Y6AuBi2 in P-62m, no. 189
functional: r2SCAN+rVV10
total spin magnetic moment with spin-orbit coupling: 5.11 μB per formula unit

Pd9Cu2Au in P4/mmm
functional: r²SCAN
total spin magnetic moment with spin-orbit coupling: 0.14 μB per formula unit

YSc2Au2 in P4/mbm
functional: r²SCAN
total spin magnetic moment with spin-orbit coupling: 0.00 μB per formula unit

TiTa3Ru4 in Pmmm
functional: r²SCAN
total spin magnetic moment with spin-orbit coupling: 1.18 μB per formula unit

La4SiSbN in Cmcm, no. 63
functional: r2SCAN+rVV10
total spin magnetic moment with spin-orbit coupling: 1.30 μB per formula unit

iron monostannide in Pmma, no. 51
functional: r²SCAN
total spin magnetic moment with spin-orbit coupling: 2.49 μB per formula unit

Cs7Au4F in C2/m
functional: r²SCAN
total spin magnetic moment with spin-orbit coupling: 0.80 μB per formula unit

La5InSn2 in I4/mcm, no. 140
functional: r²SCAN
total spin magnetic moment with spin-orbit coupling: 0.99 μB per formula unit

Ba4SrAu2 in Ima2
functional: r²SCAN
total spin magnetic moment with spin-orbit coupling: 0.45 μB per formula unit

Sc5Pt2Au2 in Cmce, no. 64
functional: r²SCAN
total spin magnetic moment with spin-orbit coupling: 0.36 μB per formula unit

Ba5Au2 in C2/c, no. 15
functional: r²SCAN
total spin magnetic moment with spin-orbit coupling: 0.37 μB per formula unit

WPO5 in P212121, no. 19
functional: r2SCAN+U
total spin magnetic moment with spin-orbit coupling: 0.97 μB per formula unit

Sc6PtGe2Se3 in C2/m, no. 12
functional: r²SCAN
total spin magnetic moment with spin-orbit coupling: 0.00 μB per formula unit

La6PdTe2 in P-62m
functional: r2SCAN+rVV10
total spin magnetic moment with spin-orbit coupling: 0.25 μB per formula unit

K3SrAc2O6 in C2/m, no. 12
functional: r²SCAN
total spin magnetic moment with spin-orbit coupling: 0.79 μB per formula unit

La4Au in I4/mmm, no. 139
functional: r²SCAN
total spin magnetic moment with spin-orbit coupling: 1.12 μB per formula unit

Ca6IrZn in Amm2
functional: r²SCAN
total spin magnetic moment with spin-orbit coupling: 0.22 μB per formula unit

Ti12IrIn3 in P4/mmm, no. 123
functional: r²SCAN
total spin magnetic moment with spin-orbit coupling: 14.26 μB per formula unit

BaCr2PaO8 in P-1, no. 2
functional: r2SCAN+U
total spin magnetic moment with spin-orbit coupling: 3.00 μB per formula unit

LaFe2SnO6 in P1, no. 1
functional: r2SCAN+U
total spin magnetic moment with spin-orbit coupling: 1.00 μB per formula unit

La3Pt6Ga2 in Im-3m, no. 229
functional: r²SCAN
total spin magnetic moment with spin-orbit coupling: 0.72 μB per formula unit

AgMnTe3 in C2/c, no. 15
functional: r2SCAN+rVV10
total spin magnetic moment with spin-orbit coupling: 3.85 μB per formula unit

Ti3IrGa2 in P4/mmm, no. 123
functional: r²SCAN
total spin magnetic moment with spin-orbit coupling: 0.38 μB per formula unit

Sr6ZnBi2 in P-62m, no. 189
functional: r2SCAN+rVV10
total spin magnetic moment with spin-orbit coupling: 0.35 μB per formula unit